First-principles data

r²SCAN gives Er<sub>3</sub>Si<sub>5</sub> (P-62m, #189) (remark: 4f moments left out) a magnetic moment of 0.00 μB/formula unit.

r2SCAN+U predicts that NpO<sub>6</sub>Ra<sub>2</sub>Sr (P2<sub>1</sub>/c, #14) has a magnetic moment of 0.00 μB/formula unit.

GGA-PBEsol gives H<sub>2</sub>In<sub>3</sub>Mg<sub>4</sub> (I4/mmm, #139) a magnetic moment of 0.00 μB/formula unit.

r2SCAN+U predicts that ZnMnMo4O8 (F-43m) has a magnetic moment of 0.00 μB/formula unit.

r2SCAN+rVV10 gives α-MnMoO4-type chromium vanadate (C2/m, #12) (remark: other calculations of this phase find no net moment) a magnetic moment of 3.0 μB/formula unit.

r²SCAN predicts that BBaGaO<sub>4</sub> (P3, #143) has a magnetic moment of 0.00 μB/formula unit.

r2SCAN+U gives HfO<sub>3</sub>V (R3c, #161) a magnetic moment of 0.00 μB/formula unit.

GGA-PBEsol predicts that BPbSc<sub>2</sub> (P6<sub>3</sub>/mmc, #194) has a magnetic moment of 0.00 μB/formula unit.

r2SCAN+rVV10 gives LiSbSe2 (C2/c) a magnetic moment of 0.00 μB/formula unit.

vdW-DF2 predicts that CaCuFeP<sub>2</sub> (I-4m2, #119) (remark: not the ground state; doubtful: it relaxed to a cell whose proportions differ from the given one's by over 8%) has a magnetic moment of 2.31 μB/formula unit.

GGA-PBEsol gives HfN<sub>6</sub>Nb<sub>2</sub>V<sub>3</sub> (P312, #149) a magnetic moment of 0.39 μB/formula unit.

r²SCAN gives CuNiSe2 (P-1) a magnetic moment of 0.00 μB/formula unit.

GGA-PBE predicts that strontium carbonate (Ama2, #40) has a magnetic moment of 0.00 μB/formula unit.

r2SCAN+rVV10 predicts that thallium tetrafluoroborate (I4<sub>1</sub>/amd, #141) has a magnetic moment of 0.00 μB/formula unit.

r²SCAN gives Cl<sub>6</sub>CuRu<sub>2</sub> (Cm, #8) (remark: the magnetic order is undecided) a magnetic moment of 0.00 μB/formula unit.

r2SCAN+rVV10 predicts that CoMn<sub>3</sub>P<sub>3</sub> (P2<sub>1</sub>/m, #11) has a magnetic moment of 3.07 μB/formula unit.

r²SCAN predicts that Pd2B (Pnnm) has a magnetic moment of 0.00 μB/formula unit.

r²SCAN gives Cu<sub>3</sub>GaHfSe<sub>4</sub> (P-43m, #215) a magnetic moment of 0.00 μB/formula unit.

GGA-PBEsol gives Ca<sub>3</sub>MnReSe<sub>7</sub> (I4mm, #107) (remark: another spin order may be lower) a magnetic moment of 4.13 μB/formula unit.

GGA-PBEsol gives F<sub>2</sub>Fe<sub>2</sub>OS<sub>2</sub>Sr<sub>2</sub> (I4/mmm, #139) (remark: doubtful; other calculations of this phase find no net moment) a magnetic moment of 6.61 μB/formula unit.

r²SCAN gives Ge<sub>2</sub>Pd<sub>2</sub>Sr (I4/mmm, #139) a magnetic moment of 0.00 μB/formula unit.

GGA-PBE predicts that F<sub>6</sub>LiRh (R-3, #148) has a magnetic moment of 2.0 μB/formula unit.

PBE+D4+U gives CInPr<sub>3</sub> (Pm-3m, #221) (remark: other calculations of this phase find no net moment) a magnetic moment of 6.32 μB/formula unit.

GGA-PBE predicts that Be<sub>12</sub>Co (I4/mmm, #139) has a magnetic moment of 0.00 μB/formula unit.

r²SCAN predicts that La(SeO4)Br (Pc) has a magnetic moment of 0.00 μB/formula unit.

r²SCAN predicts that B<sub>3</sub>BiC<sub>3</sub>LuPdSc (R3, #146) has a magnetic moment of 0.00 μB/formula unit.

r2SCAN+U+rVV10 gives Cl<sub>8</sub>FeMg<sub>3</sub> (C2/m, #12) a magnetic moment of 0.00 μB/formula unit.

r²SCAN gives Co<sub>4</sub>NbRh (F-43m, #216) a magnetic moment of 7.26 μB/formula unit.

r2SCAN+rVV10 gives Rb4Ce3NpS8 (R-3m) a magnetic moment of 7.00 μB/formula unit.

HSE predicts that Lu<sub>3</sub>O<sub>7</sub>Ta (P1, #1) has a magnetic moment of 0.00 μB/formula unit.

GGA-PBEsol predicts that FePt2Ni (P2/m) (remark: another spin order may be lower) has a magnetic moment of 4.29 μB/formula unit.

r²SCAN predicts that Ti3PN (Cmcm) has a magnetic moment of 0.00 μB/formula unit.